DFT results

Task: estimate the DFT-PBEsol result for Fe3Co2Pt6Ni (Amm2) (at 1.5 GPa).
Answer: maximum distance from Ni to its first-shell neighbors 2.679 Å and relative volume variation -0.609 %